{"compound": "NiAg2BaF6", "space_group": "P21/c", "method": "r2SCAN+U", "effective hole mass parallel to b [m₀]": 3.4, "hole eff. mass (19° from a) [m₀]": 6.5, "hole effective mass at 19° from the normal to the ab plane [m₀]": 33}
{"compound": "Ba2Mn2As2O", "space_group": "C2/m", "method": "r2SCAN", "effective hole mass parallel to b [m₀]": 0.26, "hole effective mass along a [m₀]": 3.3, "effective hole mass along the ab-plane normal [m₀]": 7.2}
{"compound": "C13H12HgN8", "space_group": "P-1", "method": "r2SCAN+rVV10", "m_h* at 18° from [110] [m₀]": 9.6, "m_h* at 11° from [1−10] [m₀]": 18, "hole effective mass at 10° from the normal to the ab plane [m₀]": 41}
{"compound": "HgCu2CaRa2O6", "space_group": "P4/mmm", "method": "r2SCAN", "m_h* (ab plane) [m₀]": 0.32}